Computed values

Mn3ReH6 (space group R-3m) by r2SCAN+rVV10 => conventional cell volume (hexagonal axes, Z = 3) 240.6 Å³
Ga5Al3S8 (space group P3m1) by PBE+D3(BJ) => conventional cell volume 341.8 Å³, number of formula units Z 1
ScNiC2 (space group Amm2) by DFT-PBEsol => conventional cell volume (Z = 2) 82.93 Å³
CrInBaO4 (space group P-6) by PBE+U => conventional cell volume (21 atoms) 282.7 Å³
SnS2 (space group R-3m) by r2SCAN+rVV10 => conventional cell volume (hexagonal axes) 231.7 Å³, number of formula units Z 3
Hg4MgTbLi (space group P4/nmm) by DFT-r2SCAN => conventional cell volume (Z = 2) 297.6 Å³
ZnMgO2 (space group P3m1) by PET-MAD-S 1.6 (machine-learned potential) => conventional cell volume 47.16 Å³, number of formula units Z 1, volume per atom 11.79 Å³
TlRb2NaBr6 (space group R-3) by vdW-DF3-opt1 => conventional cell volume (hexagonal axes) 997.7 Å³, number of formula units Z 3
Sn3SSe2 (space group P-3m1) by DFT (LDA) => conventional cell volume (Z = 1) 148.8 Å³
Ga4NPAs2 (space group R3m) by DFT-PBEsol => conventional cell volume (hexagonal axes, Z = 3) 458.3 Å³
PtTe5 (space group P-1) by PET-OMat-S (machine-learned potential) (remark: doubtful) => conventional cell volume (6 atoms) 180.2 Å³
MgTlSbBr6 (space group P-31c) by DFT-HSE06 => conventional cell volume 649.0 Å³, number of formula units Z 2
Ir2FeMo (space group P4/mmm) by DFT-PBEsol => conventional cell volume 53.25 Å³, number of atoms in the cell 4
Ir7ScCa2P3 (space group Cm) by DFT-r2SCAN => conventional cell volume 418.1 Å³, number of formula units Z 2
W2NbCN2 (space group Cm) by HSEsol => conventional cell volume (Z = 2) 121.8 Å³
ScCl3 (space group R-3) by HSE06+D3 => conventional cell volume (hexagonal axes) 601.9 Å³, number of atoms in the cell 24, volume per atom 25.08 Å³
alpha-MnTe (space group P63/mmc) by DFT-HSE06 => conventional cell volume 100.2 Å³, number of atoms in the cell 4
In4AlN5 (space group R3m) by DFT-r2SCAN => conventional cell volume (hexagonal axes) 436.3 Å³, number of formula units Z 3
NiCu3Al (space group I4mm) by SevenNet-0 (machine-learned potential) => conventional cell volume 122.3 Å³, number of atoms in the cell 10
Sb(SO4)(OH)·H2O (space group P21/c) by r2SCAN+rVV10 => conventional cell volume (44 atoms) 464.6 Å³
Ga2In3P5 (space group R3m) by DFT-PBEsol => conventional cell volume (hexagonal axes) 697.4 Å³, number of formula units Z 3
AlCoSi (space group P21/m) by DFT-PBEsol => conventional cell volume 80.06 Å³, number of formula units Z 2
Se (space group R-3) by r2SCAN+D3(BJ) => conventional cell volume (hexagonal axes, 18 atoms) 491.0 Å³, volume per atom 27.28 Å³
Bi3Zn2Mg2Na (space group R-3m) by DFT-PBEsol => conventional cell volume (hexagonal axes) 662.2 Å³, number of formula units Z 3
Pb4HgRh (space group I422) by SevenNet-0 (machine-learned potential) => conventional cell volume 313.5 Å³, number of formula units Z 2, volume per atom 26.13 Å³
rhombohedral Ge4Sb2Te7 by r2SCAN+rVV10 => conventional cell volume (hexagonal axes) 1121 Å³, number of atoms in the cell 39
CrScSi3 (space group Cmmm) by DFT-PBE => conventional cell volume (Z = 4) 321.4 Å³, volume per atom 16.07 Å³
TiZr2GeO8 (space group Cm) by DFT-r2SCAN => conventional cell volume 314.5 Å³, number of formula units Z 2
Sn2O3 (space group P21/c) by DFT-r2SCAN => conventional cell volume 280.4 Å³, number of atoms in the cell 20
Lu5Si3 (space group P63/mcm) by B3LYP => conventional cell volume 370.9 Å³, number of atoms in the cell 16
CaRh3Ge2 (space group P6/mmm) by DFT-r2SCAN => conventional cell volume (6 atoms) 102.2 Å³
Sn2Pb6Ca (space group Immm) by DFT-r2SCAN => conventional cell volume (Z = 2) 542.5 Å³, volume per atom 30.14 Å³